First-principles data

ZrMn6Ga2Sn4 in P6/mmm, no. 191 (double counting: fixed, bands: r2scan, kelvin: 600, wavelength: 5000) was studied in r2SCAN+DMFT at 600 K with a fixed double counting, where its energy gap of the paramagnetic phase in the DMFT optical-response calculation equals 0.0 eV, its reflectivity at 5000 nm (DMFT) equals 78 %, its α(5000 nm) from DMFT equals 20.1 per μm, its ratio of DMFT to DFT optical spectral weight up to 0.5 eV equals 63 %, its solar-weighted absorptance of a smooth, flat surface from dynamical mean-field theory equals 42.6 % and its DMFT luminous transmittance of a 10 nm thick metallic film equals 19 %.